Simulation summary

At the r²SCAN level, tetragonal InAu₂Pd₅ (I4/mmm) shows a ρ_a(300 K) of 7.2 μΩ cm and a resistivity ρ_c at room temperature of 12 μΩ cm.